PET-OMAD-S (machine-learned potential) predicts that Ga₄CuPt₂Ba [R3̄m, no. 166] has a volume of the unit cell (hexagonal axes) of 449.6 Å³ and a number of atoms in the cell of 24.
r2SCAN predicts that InYSbAsO₈ [I4̄m2, no. 119] has a volume of the conventional unit cell of 318.9 Å³ and a number of atoms in the cell of 24.
PBEsol predicts that Cu₂BaS₄ [I4₁/a, no. 88] (remark: doubtful: it relaxed to a cell whose proportions differ from the given one's by over 8%) has a unit cell volume of 627.7 Å³, a number of formula units Z of 4 and a volume per atom of 22.42 Å³.
PBEsol gives Ga₂TlAg₃Te₆ [I4̄, no. 82] a unit cell volume (48 atoms) of 1500 Å³.
rVV10 predicts that manganese bromide [C2/m, no. 12] has a cell volume (6 atoms) of 160.9 Å³ and a volume per atom of 26.82 Å³.
LDA gives chalcopyrite silver indium selenide a unit cell volume of 432.3 Å³, a number of formula units Z of 4 and a volume per atom of 27.02 Å³.
r2SCAN+rVV10 gives Cs₂SiS₃ [C2/m, no. 12] a volume of the conventional unit cell of 779.3 Å³ and a number of atoms in the cell of 24.
r2SCAN predicts that Zn₂MgSe₃ [Pmn2₁, no. 31] has a cell volume of 286.5 Å³ and a number of formula units Z of 2.
r2SCAN gives TiNbSi4 [Pmma] a unit cell volume of 174.5 Å³, a number of atoms in the cell of 12 and a volume per atom of 14.55 Å³.
SCAN+rVV10 predicts that LuTeH [P6̄m2, no. 187] has a cell volume V (Z = 1) of 53.51 Å³.
r2SCAN gives 4H-silver [P6₃/mmc, no. 194] a volume of the conventional unit cell of 69.28 Å³ and a number of atoms in the cell of 4.
r2SCAN predicts that ZnCdTeSe [R3m, no. 160] has a volume of the unit cell (hexagonal axes) of 344.4 Å³ and a number of formula units Z of 3.